Calculated properties

Crystal, Symmetry, System, Functional, Remark, Result
La₂Rh₂AsPO₂, P4mm, -, DFT (r2SCAN), -, compression modulus 100 GPa
Nd₂Sb, I4/mmm, -, r2SCAN+rVV10, 4f levels left out, theoretical E_gap 0.00 eV
V₄Fe₃Ru, P4/mmm, -, r2SCAN + SOC, -, orbital moment of V for c-axis magnetisation -0.019 μB; orbital moment of V for a-axis magnetisation -0.019 μB
amorphous Al2O3, -, Bi on Al's site, hybrid DFT (HSE06), this method missed its lab check; a learned potential made the glass; often inside a band, "1σ site-to-site variation in the vertical trap level above E_V, charge state change +1 to +2 0.62 eV; 1σ site-to-site variation in the vertical trap level above E_V, charge state change 0 to -1 0.14 eV"
Cu4W3MoO16, P1, -, DFT (r2SCAN), -, net spin moment 0.00 Bohr magnetons per atom
B1 MgO(100) on top of cubic PbF₂(111), -, -, r2SCAN+rVV10, -, work of separation W_sep 0.565 J m⁻²; d_min (film–substrate) 1.94 Å; dipole potential step across the interface -0.0195 eV
AgBi₂RuO₈, Cmmm, temperature: 600 K, DFT (r2SCAN), -, median phonon MFP for thermal transport 12 nm; median group speed of heat-conducting phonon modes 2.6 km s⁻¹; κ-weighted median phonon relaxation time 4.0 ps
MgAgP, F-43m, at 300 K, DFT (r2SCAN), -, cutoff frequency for 50% of the phonon heat transport 37 cm-1; cutoff frequency for 90% of the phonon heat transport 169 cm-1
Zr₂TcTl, P4/mmm, -, DFT (r2SCAN), -, theoretical E_gap 0.00 eV
SrAl₂Se₄, Cccm, "Tb_Sr defect, defect formation energy minimized over growth conditions", r2SCAN+rVV10 with HSE06 band edges, -, formation energy at the VBM for charge state +1 -1.64 eV; formation energy at the VBM for charge state 0 1.54 eV; formation energy at the VBM for charge state -1 5.37 eV; formation energy at the VBM for charge state -2 9.45 eV; formation energy at the VBM for charge state -3 13.85 eV
Mg2Al2S5, P-3m1, interstitial H, DD-RSH-CAM, -, trap level E_t − E_v (-/+) 1.92 eV; trap depth E_c − E_t (-/+) 1.74 eV
MoAl₅, R3̄c, -, DFT (r2SCAN), -, unscreened Drude plasma frequency ħω_p 3.97 eV; lowest of the three principal unscreened plasma energies 3.87 eV; position of the lowest plasmon resonance 18.12 eV; solar absorptance α_s (opaque) 46 %; daylight transmission at 10 nm thickness 17 %; width of the hyperbolic region 0.00 eV
CuPt-ordered In₀.₅Ga₀.₅P, -, -, DFT (r2SCAN), -, mean In Bader volume 20.6 Å3; mean Ga Bader volume 15.8 Å3; mean P Bader volume 27.8 Å3
Ca₄Nb₂O₉, P3̄c1, -, DFT (r2SCAN), -, calculated density 4.04 g/cc; energy relative to the most stable decomposition products 11 meV atom⁻¹; cohesive energy E_c 6.35 eV per atom
GeSi₂O₆, C2/c, "Si_Ge defect, defect formation energy minimized over growth conditions", r2SCAN with HSE06 band edges, "Its formation energy is below zero at every Fermi level, so either the crystal takes up this defect in bulk, or a competing phase that would limit it isn't listed", defect formation energy E^f for a mid-gap Fermi level -0.36 eV
MoCu, Pmma, -, hybrid DFT (HSE06), -, frequency of the lowest Γ-point optical mode (negative values denote imaginary frequencies) -108.9 cm-1